Task: estimate the DFT (r2SCAN) result for HfMn2Pd8 (space group C2/m, #12).
Answer: total magnetic moment per atom 0.00 μB per atom

Q: What does G0W0@PBE give for orthorhombic palladium diselenide (r2SCAN-optimized structure)?
A: The theoretical band gap is 0.75 eV.
In the lab, it shows a band gap of 0.4 eV (distorted pyrite-type orthorhombic).

Task: estimate the revPBE0 result for cubic antiperovskite Sr3SnO.
Answer: volume 27.8 Å3/atom

Task: estimate the DFT (r2SCAN) result for the (20-1) surface of X2-Y2SiO5 (space group C2/c).
Answer: surface energy σ 1.10 J/m²

Task: estimate the rev-vdW-DF2 result for TaTiVHfS8 (space group P2/m, #10).
Answer: volume 19.4 Å3/atom

Task: estimate the r2SCAN+rVV10 result for CsCrP2OS6 (space group C2, #5).
Answer: Curie-Weiss temperature θCW 12 K

Q: What does DFT (r2SCAN) give for Ag3GeF6 (space group Pnnm, #58)?
A: The elastic constant C11 is 80.8 GPa, the elastic constant C12 is 33.8 GPa, the elastic constant C13 is 53.5 GPa, the elastic constant C22 is 101 GPa, the elastic constant C23 is 50.8 GPa and the elastic constant C33 is 66.7 GPa.

Q: What does SevenNet-0+D3(BJ) (machine-learned potential) give for yttrium niobate (YNbO4) (space group P2/c, #13)?
A: The bulk modulus B0 is 145 GPa.